{"compound": "GaAlP2", "space_group": "I-42d", "method": "rSCAN", "ΔE (vs. R3m phase) [meV per atom]": 0.30}